Simulation summary

1. CuTaMg₂ (I4/mmm): PET-OMat-S (machine-learned potential) mean atomic volume 17.4 Å^3/atom
2. ReYbSr₂O₆ (Fm-3m): r²SCAN mean atomic volume 13.8 Å^3/atom
3. Zn₂Au₂Ca₃As₄ (P-3m1): r²SCAN mean atomic volume 22.0 Å^3/atom
4. Mg4LaZn (P4/mmm): GGA-PBEsol mean atomic volume 22.9 Å^3/atom
5. HfCsI₃ (P6₃/mmc): MACE-MPA-0 (machine-learned potential) mean atomic volume 41.9 Å^3/atom
6. Ir6Zn3ZrAl2 (Immm): HISS mean atomic volume 14.0 Å^3/atom
7. C₉H₈S₃ (P2₁2₁2₁): r2SCAN+rVV10 mean atomic volume 11.2 Å^3/atom
8. Bi₃La₈AsTe₄ (R-3m): r2SCAN+rVV10 mean atomic volume 34.2 Å^3/atom